First-principles data

MnFe2B4 (Immm) by r²SCAN, harmonic => DFT (r2SCAN) vibrational entropy at T = 298 K 98.7 J/(mol K), highest zone-centre mode frequency from r²SCAN, neglecting LO–TO splitting 884 cm^-1, r²SCAN minimum phonon frequency (negative if imaginary, otherwise set to 0) 0 cm^-1, lowest zone-centre optical mode frequency calculated with r2SCAN (negative if imaginary) 189 cm^-1, mean vibrational frequency from the r²SCAN functional 447 cm^-1, ZPVE (r²SCAN) 83.2 meV atom⁻¹
CsCl-type RhIn (Pm-3m) by PBEsol+DMFT => γel 4.454 mJ/(mol K²)
TaCoAl (P-62m) by DFT (r2SCAN) => energy above the ground-state hull 109 meV atom⁻¹, atomisation energy per atom 5.77 eV atom⁻¹, density of states at the Fermi level 0.13 per eV per atom, unenhanced Sommerfeld coefficient γ 0.90 mJ/(mol K²), calculated density 10.44 g cm⁻³, E_form (SOC) -0.347 eV atom⁻¹
Y2ScGe2 (Immm) by DFT (r2SCAN) => energy above the ground-state hull 88 meV atom⁻¹, atomisation energy per atom 4.88 eV atom⁻¹, density of states at the Fermi level 0.42 per eV per atom, unenhanced Sommerfeld coefficient γ 5.00 mJ/(mol K²), calculated density 5.27 g cm⁻³
CoAlO3 (R3c) by r²SCAN, harmonic => upper bound over lower bound of the lowest forbidden phonon frequency range (DFT-r2SCAN, 1 if there is none) 1.03, ZPVE (r²SCAN) 90.9 meV atom⁻¹, DFT (r2SCAN) vibrational entropy at T = 298 K 53.5 J/(mol K)
Ag2ScInS4 (I-4) by DFT (r2SCAN) => CV,m at 50 K 72.0 J/(mol K), CV,m at 100 K 120.0 J/(mol K), CV,m at 200 K 168.0 J/(mol K), CV,m at 298 K 183.2 J/(mol K), CV,m at 600 K 195.2 J/(mol K), CV,m at 1000 K 197.6 J/(mol K)
Cs2BaNpO6 (Fm-3m) by DFT (r2SCAN) => energy above the ground-state hull 92 meV atom⁻¹, atomisation energy per atom 4.91 eV atom⁻¹, density of states at the Fermi level 0.85 per eV per atom, unenhanced Sommerfeld coefficient γ 20.0 mJ/(mol K²), calculated density 6.17 g cm⁻³, E_form (SOC) -2.506 eV atom⁻¹
Ta6FeGa (Pm-3) by DFT (r2SCAN) => energy above the ground-state hull 74 meV atom⁻¹, atomisation energy per atom 6.97 eV atom⁻¹, density of states at the Fermi level 0.74 per eV per atom, unenhanced Sommerfeld coefficient γ 13.92 mJ/(mol K²), calculated density 14.97 g cm⁻³, E_form (SOC) -0.069 eV atom⁻¹